First-principles data

## SrTiO₃ (space group R3m, no. 160)
SevenNet-0+D3(BJ) (machine-learned potential) results
conventional cell volume (hexagonal axes): 180.5 Å³
number of atoms in the cell: 15
volume per atom: 12.03 Å³

## chalcopyrite MgSiN₂
r2SCAN results
conventional cell volume: 169.0 Å³
number of formula units Z: 4

## CuAuO2 (space group R-3m)
PBEsol results
conventional cell volume (hexagonal axes): 168.2 Å³
number of formula units Z: 3

## Ti₃MnB₄ (space group Pmmm, no. 47)
r2SCAN results
conventional cell volume (Z = 1): 77.84 Å³

## PbCdSn₂TeSe₃ (space group Fmmm, no. 69)
PBEsol results
conventional cell volume (Z = 8): 1731 Å³

## Y₂HfS₅ (space group C2/m, no. 12)
r2SCAN results
conventional cell volume: 413.3 Å³
number of atoms in the cell: 16
volume per atom: 25.83 Å³

## Ti5Tl3 (space group Cmmm)
PET-OMat-S (machine-learned potential) results
conventional cell volume: 309.0 Å³
number of formula units Z: 2

## LiMgHf₂B₅ (space group R3m, no. 160)
r2SCAN results
conventional cell volume (hexagonal axes): 634.0 Å³
number of atoms in the cell: 54
volume per atom: 11.74 Å³

## Ti4C3As (space group R-3m)
PET-OMAD-S (machine-learned potential) results
conventional cell volume (hexagonal axes, Z = 3): 276.5 Å³

## AgAlSe₂ (space group P-4m2, no. 115)
r2SCAN+SOC results
conventional cell volume (Z = 1): 98.17 Å³

## La₄Ir₃ (space group I-43d, no. 220)
PBE results
conventional cell volume: 731.6 Å³
number of formula units Z: 4
volume per atom: 26.13 Å³

## Ni₃CoO₄ (space group Pm-3m, no. 221)
r2SCAN results
conventional cell volume (Z = 1): 73.12 Å³

## antifluorite Mg₂Ge
WC results
conventional cell volume (12 atoms): 258.9 Å³
volume per atom: 21.58 Å³

## MnS2 (space group Fd-3m)
r2SCAN+rVV10 results
conventional cell volume (48 atoms): 871.7 Å³

## Li₅VP₂O₉ (space group I4/mcm, no. 140)
MACE-MPA-0 (machine-learned potential) results
conventional cell volume (Z = 4): 706.0 Å³

## PtZn₂Ga (space group F-43m, no. 216)
r2SCAN results
conventional cell volume (Z = 4): 231.0 Å³